Simulation summary

formula; functional; remark; result
cuprite Cu2O(110) deposited on cubic GeTe(110); r²SCAN+rVV10 with HSE06 band edges; -; "valence offset (film less substrate) -0.594 eV; conduction offset (film less substrate) 1.08 eV"
orthorhombic MoO3(100) deposited on cubic ScPtSb(110); r²SCAN+rVV10 with HSE06 band edges; -; "valence offset (film less substrate) -3.10 eV; conduction offset (film less substrate) -0.67 eV"
tetragonal ZnF2(100) deposited on cubic Si(100), fit 3; r²SCAN+rVV10 with HSE06 band edges; -; "valence offset (film less substrate) -5.16 eV; conduction offset (film less substrate) -0.118 eV"
orthorhombic Si2CN4(100) deposited on tetragonal MnF2(110); r²SCAN+rVV10 with HSE06 band edges; -; "valence offset (film less substrate) -1.04 eV; conduction offset (film less substrate) -0.08 eV"
Fm-3m KCl(100) on Fd-3m Si(100); r²SCAN+rVV10 with HSE06 band edges; -; "valence offset (film less substrate) -3.55 eV; conduction offset (film less substrate) 1.93 eV"
orthorhombic TiP2S6(100) deposited on tetragonal BiOF(001); r²SCAN+rVV10 with HSE06 band edges; -; valence offset (film less substrate) 0.34 eV
rhombohedral BaTiF6(01-12) deposited on rhombohedral Sr2NI(10-14); r²SCAN+rVV10 with HSE06 band edges; -; "valence offset (film less substrate) -5.67 eV; conduction offset (film less substrate) -1.83 eV"
hexagonal GaS(0001) deposited on rhombohedral Te4O9(0001); r²SCAN+rVV10 with HSE06 band edges; -; "valence offset (film less substrate) 1.39 eV; conduction offset (film less substrate) 0.0447 eV"
tetragonal SnF4(001) deposited on tetragonal Ga2AsP(001) [zincblende (100)]; r²SCAN+rVV10 with HSE06 band edges; -; "valence offset (film less substrate) -6.07 eV; conduction offset (film less substrate) -2.29 eV"
cubic Lu2Ti2O7(110) deposited on cubic Ge(110); r²SCAN+rVV10 with HSE06 band edges; -; "valence offset (film less substrate) -3.75 eV; conduction offset (film less substrate) -0.154 eV"
rhombohedral Al2O3(01-12) deposited on orthorhombic YFeO3(110); r²SCAN+rVV10 with HSE06 band edges; -; "valence offset (film less substrate) -1.01 eV; conduction offset (film less substrate) 3.55 eV"
cubic InAs(110) deposited on tetragonal ZnSnAs2(110); r²SCAN+rVV10 with HSE06 band edges; not checked against measurements; "valence offset (film less substrate) -0.03 eV; conduction offset (film less substrate) -0.38 eV"